Computed values

| crystal | symmetry | system | functional | remark | result | lab value |
|---|---|---|---|---|---|---|
| β-Si3N4 | P63/m | Si on N's site, site 2c at 1/3 2/3 0.25 | DD-RSH-CAM | further charges may be stable | full width at half maximum of the emission band at 300 K for hole capture at charge -1 0.64 eV | - |
| monazite-type yttrium phosphate | - | - | r2SCAN | - | E_hull 38 meV per atom; cohesive energy of the solid 6.41 eV atom⁻¹; ρ 4.48 g/cm³ | YPO4 (xenotime, I41/amd): density = 4.25 g/cm³ |
| potassium blue bronze (K₃Mo₁₀O₃₀) | - | - | PBE+D3 | - | lattice parameter a 18.513 Å; b 7.554 Å; cell parameter along the c axis 10.040 Å; interaxial angle β 118.65 deg | - |
| Mg-Ga-Al compound MgGa₄Al₃ | P4/mmm | - | G₀W₀@r2SCAN | - | hot-electron lifetime at 2 eV (G0W0) 15.6 fs; G0W0 electron inelastic scattering length at 2 eV 24.4 nm; G0W0 electron inelastic scattering length at 5 eV 3.9 nm; quasihole lifetime at 2 eV from one-shot GW 11.6 fs; inelastic mean free path (IMFP) of 2 eV holes from G₀W₀ 16.2 nm | - |
| Y-Sc-Mg compound YSc₂Mg | Immm | - | r2SCAN | - | Y-site V_zz -3.64 ×10²¹ V/m²; yttrium electric field gradient (EFG) asymmetry parameter 0.72; Sc-site V_zz 1.23 ×10²¹ V/m²; scandium electric field gradient (EFG) asymmetry parameter 0.70; magnitude of C_Q(Sc) 6.54 MHz; frequency of the uppermost Sc NQR line 1.33 MHz | - |
| La-Co-Zn-Ga compound LaCoZn₂Ga | P4/mmm | - | r2SCAN | - | magnitude of C_Q(Co) 15.8 MHz; frequency of the uppermost Co NQR line 3.39 MHz; Zn-site V_zz -9.60 ×10²¹ V/m²; zinc electric field gradient (EFG) asymmetry parameter 0.13; magnitude of C_Q(Zn) 28.3 MHz; frequency of the uppermost Zn NQR line 8.46 MHz | - |
| CmNi₂Pt₃ | P6/mmm | - | r2SCAN | - | theoretical SOC-corrected band gap 0.00 eV | - |
| Bi4P2Se3S | Cm | - | HSE06 | - | theoretical E_gap 0.5 eV | - |
| Co3PdMn4 | Im-3m | - | LDA | - | net magnetization 2.1 μB per atom | - |
| GeSbSe₂I | C2/m | - | r2SCAN+rVV10 | - | avg. Bader charge (Ge) 0.76 e; avg. Bader charge (Sb) 1.00 e; avg. Bader charge (Se) -0.66 e; avg. Bader charge (I) -0.43 e | - |
| HfNi₂B₄ (hafnium nickel boride) | Immm | - | r2SCAN | - | colour parameter L* 76; CIELAB a* (+ red, − green) 2; CIELAB b* 8; chroma C* 9 | - |
| ZnFeSnO₄ (zinc iron tin oxide) | Imma | - | r2SCAN+U | - | spacing between the uppermost valence band and the next one of like spin 0.00 eV | - |
| Cd₇ZnTe₈ (cadmium zinc telluride) | F4̄3m | electrons | HSE06+SOC | - | thermopower at 300 K for a doping level of 1e+18 cm⁻³ -208 μV/K; thermopower at 300 K for a doping level of 1e+19 cm⁻³ -68 μV/K | - |
| Y₅V₂O₁₂ (yttrium vanadium oxide) | P1̄ | - | r2SCAN+U | - | bulk modulus of elasticity 157 GPa | - |
| Y4Co3Cu | Pmm2 | - | r2SCAN | - | G-modulus 24.9 GPa; elastic modulus (E) 66.6 GPa; Poisson's ratio (μ) 0.34; ρ 5.87 g/cm³; B 67.0 GPa; universal elastic anisotropy index 0.37 | - |
| 1T-zirconium ditelluride | P3̄m1 | +0.8% [11̄00] uniaxial strain | HSE06+D3(BJ) | - | theoretical E_gap 0.0 eV | - |